Computed values

crystal & symmetry & method & C$_{46}$ [GPa] \\
\hline
Co1 Cu1 La2 & P2$_1$/m, monoclinic & r2SCAN & 1.9 \\